| Formula | Symmetry | Case | Method | Result |
|---|---|---|---|---|
| orthorhombic SrAl₂SiO₃N₂ | P2₁2₁2₁ | - | DFT-r2SCAN | isochoric heat capacity (50 K) 20.7 J/(mol K); isochoric heat capacity (100 K) 54.9 J/(mol K); isochoric heat capacity (200 K) 108.9 J/(mol K); isochoric heat capacity (298 K) 145.8 J/(mol K); isochoric heat capacity (600 K) 196.2 J/(mol K); isochoric heat capacity (1000 K) 213.3 J/(mol K) |
| orthorhombic Ho₂Ru₃Ge₅ | Ibam | - | DFT-r2SCAN | energy above hull 0.0 meV/atom; states at Fermi level 0.14 per eV per atom; unenhanced Sommerfeld coefficient 3.4 mJ/(mol K²); density 9.53 g/cm³ |
| tetragonal Hf₃Fe₄Al | P4/mmm | - | DFT-r2SCAN | energy above hull 168 meV/atom; cohesive energy 5.31 eV/atom; states at Fermi level 0.32 per eV per atom; unenhanced Sommerfeld coefficient 5.92 mJ/(mol K²); density 10.9 g/cm³; formation energy with spin-orbit coupling -0.155 eV/atom |
| orthorhombic YCoAlGa | Cmc2₁ | - | PBEsol+DMFT | electronic heat capacity coefficient γ 9.280 mJ/(mol K²) |
| monoclinic CoSnNb₂O₈ | C2 | - | a learned potential, harmonic, at constant volume, without any electrons' part, on a structure that the potential relaxed and DFT didn't | harmonic heat capacity at 298 K by a learned potential 223 J/(mol K) |
| TaW3 | Cmmm | - | DFT-r2SCAN | energy above hull 38 meV/atom; cohesive energy 8.02 eV/atom; states at Fermi level 0.37 per eV per atom; unenhanced Sommerfeld coefficient 3.48 mJ/(mol K²); density 18.62 g/cm³; formation energy with spin-orbit coupling -0.057 eV/atom |
| hexagonal CsB₂C₁₂ | P6/m | - | r2SCAN, quasi-harmonic to first order, at constant pressure, with the electrons' part, if any | heat capacity at constant pressure at 300 K by r2SCAN 156 J/(mol K) |
| tetragonal Ti₄MnAg₃ | P4/mmm | - | PBEsol+DMFT | electronic heat capacity coefficient γ 29.816 mJ/(mol K²) |
| orthorhombic Ti₂AlO₅ | Cmcm | (001) face, film 4.8 angstroms in thickness | PBEsol+DMFT | electronic heat capacity coefficient γ 28.856 mJ/(mol K²) |
| monoclinic Ga₂RuOS₂ | Pc | - | PET-MAD, harmonic, at constant volume, on a structure that the potential relaxed and DFT didn't | harmonic heat capacity at 298 K by a learned potential 129.0 J/(mol K) |
| orthorhombic Rh₆ZnGa₅ | Cmmm | - | DFT-r2SCAN | energy above hull 0.0 meV/atom; cohesive energy 4.76 eV/atom; states at Fermi level 0.16 per eV per atom; unenhanced Sommerfeld coefficient 4.4 mJ/(mol K²); density 10.62 g/cm³ |
| monoclinic Ca₃Ni₄Ga₂ | C2/m | - | DFT-r2SCAN | energy above hull 0.0 meV/atom; cohesive energy 3.76 eV/atom; states at Fermi level 0.54 per eV per atom; unenhanced Sommerfeld coefficient 11.43 mJ/(mol K²); density 4.94 g/cm³ |